Calculated properties

Crystal	Symmetry	Theory	Remark	Formation energy referenced to the P4/nmm phases of ZrS and ZrSe [meV/atom]
ordered ZrSe0.5S0.5	Imma, #74	vdW-DF3-opt1	doubtful	22.77